[r2SCAN] ordered ZnIn2Se3.75S0.25 (R3m, No. 160): shear modulus = 26 GPa, Young's modulus E = 68 GPa
[r2SCAN] SrN2 (I4/mmm): shear modulus = 38 GPa, Young's modulus E = 98 GPa
[r2SCAN] HfPt5Ga (P4/mmm, No. 123): shear modulus = 92 GPa, Young's modulus E = 242 GPa
[r2SCAN+U] MnSiO3 (Pbcn, No. 60): shear modulus = 47.1 GPa, Young's modulus E = 121 GPa, Poisson's ratio = 0.28, density = 3.73 g/cm3, bulk modulus of elasticity = 91.5 GPa, universal anisotropy index (5G_V/G_R + K_V/K_R − 6) = 0.64; vs experiment: MnSiO3 (clinopyroxene P21/c): bulk modulus = 102 GPa; MnSiO3 (rhodonite, P-1): density = 3.726 g/cm³
[r2SCAN] TlAgO2 (R-3m, No. 166): shear modulus = 18 GPa, Young's modulus E = 50 GPa
[r2SCAN] Ti2Rh2BiSb (Pm, No. 6): shear modulus = 53.4 GPa, Young's modulus E = 143 GPa, Poisson's ratio = 0.34, density = 8.95 g/cm3, bulk modulus of elasticity = 145 GPa, universal anisotropy index (5G_V/G_R + K_V/K_R − 6) = 0.01
[r2SCAN] AgBiO2 (C2/m, No. 12): shear modulus = 12.6 GPa, Young's modulus E = 34.8 GPa, Poisson's ratio = 0.38, density = 7.84 g/cm3, bulk modulus of elasticity = 44.9 GPa, universal anisotropy index (5G_V/G_R + K_V/K_R − 6) = 10
[r2SCAN+rVV10] C10H8CdClN3S (P-1): shear modulus = 5.6 GPa, Young's modulus E = 15.0 GPa, Poisson's ratio = 0.35, density = 2.10 g/cm3, bulk modulus of elasticity = 15.6 GPa, universal anisotropy index (5G_V/G_R + K_V/K_R − 6) = 3.5
[r2SCAN] BaZr(PO4)2 (P-3, No. 147): shear modulus = 33.7 GPa, Young's modulus E = 77.3 GPa, Poisson's ratio = 0.15, density = 3.96 g/cm3, bulk modulus of elasticity = 34.7 GPa, universal anisotropy index (5G_V/G_R + K_V/K_R − 6) = 1.0
[r2SCAN] SrIn2Sn (P21/m, No. 11): shear modulus = 11.9 GPa, Young's modulus E = 32.1 GPa, Poisson's ratio = 0.35, density = 5.80 g/cm3, bulk modulus of elasticity = 35.3 GPa, universal anisotropy index (5G_V/G_R + K_V/K_R − 6) = 1.4
[r2SCAN] YIrH6 (R-3m, No. 166): shear modulus = 48.7 GPa, Young's modulus E = 123 GPa, Poisson's ratio = 0.26, density = 7.13 g/cm3, bulk modulus of elasticity = 85.3 GPa, universal anisotropy index (5G_V/G_R + K_V/K_R − 6) = 0.39
[r2SCAN+rVV10] C14H28Co3N6O20P4 (P-1, No. 2): shear modulus = 14.3 GPa, Young's modulus E = 36.7 GPa, Poisson's ratio = 0.28, density = 2.21 g/cm3, bulk modulus of elasticity = 21.1 GPa, universal anisotropy index (5G_V/G_R + K_V/K_R − 6) = 4.4